BaPtF$_{6}$ in R$\bar{3}$m, (01$\bar{1}$2) face, terminated by F over 2 F by DFT (r2SCAN) → theoretical surface electronic gap 2.33 eV
C$_{4}$H$_{2}$CdN$_{2}$O$_{2}$ in C2/c by r²SCAN+rVV10 → elastic modulus c$_{11}$ 53.3 GPa, elastic modulus c$_{12}$ 25.3 GPa, elastic modulus c$_{13}$ 46.0 GPa, elastic modulus c$_{22}$ 60.6 GPa, elastic modulus c$_{23}$ 59.9 GPa, elastic modulus c$_{33}$ 106 GPa
(C$_{6}$H$_{4}$O$_{2}$)(C$_{6}$I$_{2}$F$_{4}$) in P$\bar{1}$ by r²SCAN+rVV10 → E above hull 394 meV atom⁻¹, energy of cohesion 5.09 eV per atom, calculated density 2.64 g/cm³, SOC-corrected formation energy -0.337 eV per atom
Ba$_{2}$BeIn$_{2}$Se$_{6}$ in Cc by r²SCAN+rVV10 → volume per atom 29.9 Å^3/atom
K2SiP2 in Ibam by r²SCAN with spin–orbit coupling → S (undoped, 900 K) -196 uV/K
TiVSnC in P6$_{3}$mc by DFT (PBEsol) → Allen–Dynes logarithmic average frequency 28.2 meV, clean-limit London penetration depth 55 nm, ξ$_{clean}$ 503 nm, Fermi-surface variation of the superconducting energy gap Δ 76 %, λ × mean-squared phonon energy 612 meV²
SrCoNiP2 in C2 by DFT (r2SCAN) → ΔH$_{f}$ -0.87 eV per atom
Au$_{2}$SeBr$_{3}$ in P$\bar{1}$ by r²SCAN with spin–orbit coupling → SOC-corrected r2SCAN band gap 0.34 eV
HfSnSi4O12 in C2/c by DFT (r2SCAN) → optical dielectric constant 2.86, frequency of the lowest-lying optic mode at the zone centre 97 cm^-1, maximum zone-center phonon frequency with LO-TO splitting 1218 cm^-1
K$_{5}$La$_{3}$As$_{2}$S$_{2}$ in P$\bar{3}$m1 by r²SCAN+rVV10 → volume per atom 41.8 Å^3/atom
La$_{2}$MgSnN in P4/mmm by DFT (r2SCAN) → total DOS at the Fermi energy calculated with SOC 0.48 per eV per atom
TiSe2S in P21/m, carriers: both by HSE06 with spin-orbit coupling where it matters, at 300 K → electron density-of-states effective mass (HSE06) 1.62 m_e, hole density-of-states effective mass (HSE06) 2.08 m_e
ScCuGe in Pnma by DFT (r2SCAN) → ⟨q$_{Bader}$⟩(Sc) 1.56 e, ⟨q$_{Bader}$⟩(Cu) -0.33 e, ⟨q$_{Bader}$⟩(Ge) -1.23 e
In3GaSb4 in I-42m by r²SCAN+rVV10 → rms thermal displacement of In atoms parallel to c at 298 K 0.123 angstrom, 298 K rms displacement ⟨u_⊥c²⟩^(1/2) of indium atoms 0.123 angstrom, rms thermal displacement of Ga atoms parallel to c at 298 K 0.116 angstrom, 298 K rms displacement ⟨u_⊥c²⟩^(1/2) of gallium atoms 0.117 angstrom, rms thermal displacement of Sb atoms parallel to c at 298 K 0.111 angstrom, 298 K rms displacement ⟨u_⊥c²⟩^(1/2) of antimony atoms 0.111 angstrom
Li$_{2}$O in Fm$\bar{3}$m, [001] axis strained uniaxially by -0.5% by HSE06+BSE → binding energy of the first direct exciton 0.969 eV, energy of the lowest optically active exciton 6.128 eV, refractive index n at 589 nm with electron-hole interaction 1.828 [experimental value: unstrained Li2O (cubic, Fm-3m): refractive index = 1.644 (at 589 nm, 298 K)]
Bi$_{4}$O$_{7}$ in P$\bar{1}$ by DFT (r2SCAN) → lowest optical phonon frequency at Γ (imaginary shown as negative) 51.51 cm^-1, one-third of the trace of the high-frequency dielectric tensor 6.093, directionally averaged long-wavelength refractive index 2.468